DFT results

crystal & symmetry & functional & result \\
\hline
L12 Pd3Fe & Pm-3m & PBEsol & unit cell volume (4 atoms) 56.27 Å³; volume per atom 14.07 Å³ \\
MgTiF$_6$ (magnesium fluorotitanate) & R-3 & revPBE0+SOC & unit cell volume (hexagonal axes, 24 atoms) 350.0 Å³; volume per atom 14.58 Å³ \\